{"compound": "hexagonal LuPdAl", "space_group": "P6̄2m", "method": "PBE", "cell volume [Å³]": 173.7, "number of formula units Z": 3, "volume per atom [Å³]": 19.30}